intermetallic Mg14ZnBi [P-6m2] | r2SCAN | nearest-neighbour spacing d(Mg–Mg) 3.07 Å | NN Mg–Zn separation 3.07 Å | NN Mg–Bi separation 3.17 Å